Compound; Symmetry; System; Method; Remark; Result; experiment
Na2CdSiS4; I-42m; -; MN15-L; -; theoretical E_g (direct) 3.015 eV; -
monoclinic Ag₂Cu(SeO₃)₂; C2/m; -; HSE06; -; theoretical smallest direct gap 2.83 eV; -
rhombohedral Ra₃(AsO₄)₂; R3̄m; -; r2SCAN; -; "energy above the ground-state hull 0.0 meV per atom; E_coh per atom 4.98 eV per atom; ρ_calc 7.22 g/cm³; formation energy per atom including spin-orbit coupling -2.452 eV per atom"; -
monoclinic CaAu₃Sn₃; P2₁/m; -; r2SCAN; -; "electron occupation of the 5d subshell per gold atom 9.7; band center ε_5d − E_F of occupied Au states -4.88 eV; electron occupation of the 5s subshell per tin atom 1.7; band center ε_5s − E_F of occupied Sn states -6.89 eV; electron occupation of the 5p subshell per tin atom 2.7; band center ε_5p − E_F of occupied Sn states -3.21 eV"; -
tetragonal LaZnSnO; P4/nmm; -; PBEsol; -; "G-modulus 31 GPa; elastic modulus (E) 81 GPa"; -
monoclinic SrBiAuTe₃; P2₁/m; -; r2SCAN+rVV10; "has imaginary modes; without LO-TO splitting"; ω_max(Γ) 130 cm-1; -
monoclinic BaAg₂SiTe₂S₂; C2; -; r2SCAN+rVV10; -; m_e* 0.47 m_0; -
Sr; Fm-3m; -; HSE06+D3; -; "shear modulus (isotropic average) 6.03 GPa; Young's modulus (isotropic average) 15.4 GPa; Poisson's ratio of a randomly oriented polycrystal 0.278; stiffness matrix element C11 14.9 GPa; stiffness matrix element C12 9.9 GPa; stiffness matrix element C13 9.9 GPa"; shear modulus = 6.03 GPa (α (A1), 298 K), Young's modulus = 15.7 GPa (fcc, 300 K, annealed), Poisson's ratio = 0.28 (fcc, polycrystal, derived from measured elastic moduli), C11 = 14.7 GPa (single crystal, 298 K), C12 = 9.9 GPa (single crystal, 298 K)
cubic ScZrCo₄; F4̄3m; -; r2SCAN; -; ρ_calc 7.50 g/cm³; -
rhombohedral Cs₃K₂AgSb₂; R3̄m; ε_biax = -3.6% in the (101̄0) plane, all other strains zero; r2SCAN; -; "energy difference ΔE with respect to the unstrained lattice 15.75 meV per atom; avg. in-plane stress (+ = tension) -1.758 GPa"; -
orthorhombic HfCo₆Zn₅; Cmmm; (010)-oriented surface, 18.2 Å thin film; PBEsol; -; "avg. NN distance r_NN 2.451 angstrom; vertical distance between the film's topmost and bottommost nuclei 16.44 angstrom; smallest interatomic separation 2.421 angstrom"; -
safflorite (CoAs₂); Pnnm; -; r2SCAN+SOC; The undoped crystal's own electrons and holes change the coefficient by 10 μV/K or more up to 10²¹ per cm³ at 300 K, up to 10²¹ at 600 K and up to 10²¹ at 900 K, and the second set's often at heavier doping and lower temperature too. Those values, of which some even have their sign reversed, hang on the overlap, and on giving electrons and holes the same relaxation time. r2SCAN can close a real gap. HSE06 gives these bands no gap; "intrinsic electrical conductivity in the c direction divided by the relaxation time at 300 K 400 ×10¹⁸ per Ω m s; intrinsic electrical conductivity in the c direction divided by the relaxation time at 600 K 400 ×10¹⁸ per Ω m s; intrinsic electrical conductivity in the c direction divided by the relaxation time at 900 K 410 ×10¹⁸ per Ω m s"; -